Calculated properties

1. Ba2GeSiO6 (Cm, #8): r²SCAN+rVV10 net magnetic moment per f.u. 0.00 Bohr magnetons
2. GaLiGe (P63mc, #186): PBE net magnetic moment per f.u. 0.00 Bohr magnetons
3. CsPuS2O8 (P-1, #2): r2SCAN net magnetic moment per f.u. 5.00 Bohr magnetons
4. PbLiBr3 (R3c, #161): r2SCAN net magnetic moment per f.u. 0.00 Bohr magnetons
5. GdKGeSe4 (P21, #4): r²SCAN+rVV10 net magnetic moment per f.u. 0.00 Bohr magnetons
6. Co3Be2B4 (P6/mmm): r2SCAN net magnetic moment per f.u. 2.71 Bohr magnetons
7. perovskite ScErO3: r2SCAN (remark: 4f moments left out) net magnetic moment per f.u. 0.00 Bohr magnetons
8. Ni4PdCo5 (P3m1, #156): r²SCAN+rVV10 (remark: another spin order may be lower) net magnetic moment per f.u. 12.38 Bohr magnetons